DFT results

1. cubic Rb2GeF6 (Fm-3m): DFT-PBEsol volume of the unit cell (Z = 4) 617.7 Å³
2. AuSc7In8F48 (R-3): PBE0 unit cell volume (hexagonal axes) 3189 Å³, number of atoms in the cell 192
3. AgBS2 (P21): PET-OMAD-S (machine-learned potential) conventional cell volume 142.3 Å³, number of atoms in the cell 8, volume per atom 17.79 Å³
4. ordered Hf₀.₆Zr₀.₄N (R3̄m, rhombohedral): PET-MAD-S 1.6 (machine-learned potential) cell volume V (hexagonal axes, 30 atoms) 355.4 Å³, volume per atom 11.85 Å³
5. O3 S1 Sn2 (R3̄m, rhombohedral): DFT-r2SCAN cell volume V (hexagonal axes, Z = 6) 595.8 Å³, volume per atom 16.55 Å³
6. Cr1 N6 Zr5 (Pmmm, orthorhombic): DFT-PBEsol cell volume 136.1 Å³, number of formula units Z 1
7. Mg1 Pb3 S4 (R3̄m, rhombohedral): DFT-PBEsol unit cell volume (hexagonal axes) 566.9 Å³, number of atoms in the cell 24, volume per atom 23.62 Å³
8. Cu1 Fe1 Hf2 O6 (P1̄, triclinic): r²SCAN+U unit-cell volume 963.2 Å³, number of formula units Z 8
9. Hg4SiS6 (Cc): r²SCAN+rVV10 unit-cell volume (44 atoms) 1022 Å³
10. In2 Se1 (P2₁/m, monoclinic): DFT-PBEsol unit cell volume 155.4 Å³, number of atoms in the cell 6
11. N1 Sc2 (R3̄m, rhombohedral): DFT-PBEsol unit-cell volume (hexagonal axes) 140.1 Å³, number of formula units Z 3
12. ordered In₀.₂Ga₀.₈As (Cm, monoclinic): GFN1-xTB (tight binding) volume of the conventional unit cell (20 atoms) 484.0 Å³
13. trirutile LiFe₂F₆ (P4₂nm, tetragonal): r²SCAN+U cell volume 202.1 Å³, number of formula units Z 2, volume per atom 11.23 Å³
14. Al1 Pt5 Sn1 (P4/mmm, tetragonal): DFT-PBEsol volume of the unit cell (7 atoms) 115.5 Å³
15. Ba5 N5 Nb1 (Pbcm, orthorhombic): DFT-r2SCAN volume of the conventional unit cell 977.2 Å³, number of formula units Z 4
16. Cr3 F12 K2 Li1 (R3̄m, rhombohedral): PBE+U unit cell volume (hexagonal axes) 831.6 Å³, number of formula units Z 3
17. Pt1 Ta1 (Pmma, orthorhombic): OFR2 cell volume V (4 atoms) 64.08 Å³
18. cubic BaSnO3 (Pm-3m): WC cell volume 71.80 Å³, number of atoms in the cell 5
19. La1 O6 Ti3 (C2/c, monoclinic): r²SCAN+U unit cell volume 969.6 Å³, number of atoms in the cell 80
20. Ca1 Ni1 P2 Zn1 (I4̄m2, tetragonal): DFT-PBEsol volume of the unit cell 154.5 Å³, number of atoms in the cell 10
21. SrIrF6 (P-1): DFT-r2SCAN cell volume V 103.1 Å³, number of atoms in the cell 8
22. As1 Na1 Np1 O6 (P1̄, triclinic): r²SCAN+U unit cell volume (18 atoms) 283.3 Å³
23. Hf2WSn3 (R-3m): mBEEF cell volume V (hexagonal axes) 368.3 Å³, number of formula units Z 3
24. C1 N2 Ti3 W1 (Imm2, orthorhombic): DFT-r2SCAN unit cell volume (14 atoms) 153.5 Å³
25. tetragonal GeS₂ (I4̄2d, tetragonal): PBE+D3(BJ) unit cell volume (12 atoms) 276.1 Å³
26. NiSn (P63/mmc): SevenNet-l3i5 (machine-learned potential) cell volume 69.43 Å³, number of atoms in the cell 4, volume per atom 17.36 Å³
27. pyrochlore Yb₂Ti₂O₇: MACE-MPA-0 (machine-learned potential) volume of the conventional unit cell (Z = 8) 1063 Å³
28. ordered GeTe₀.₈Se₀.₂ (I4/mmm, tetragonal): HSE06+D3 conventional cell volume (20 atoms) 484.8 Å³
29. PbLuBi3Si3O13 (P63): DFT-r2SCAN unit cell volume 572.5 Å³, number of atoms in the cell 42
30. matlockite-type BiOI: revPBE (remark: it relaxed far from the starting structure) unit cell volume (6 atoms) 203.5 Å³
31. zinc-blende AlAs (F-43m): DFT-PBEsol unit cell volume (Z = 4) 183.4 Å³, volume per atom 22.93 Å³
32. H4 Mg1 Sr1 (Cmc2₁, orthorhombic): DFT-r2SCAN volume of the unit cell (Z = 4) 296.6 Å³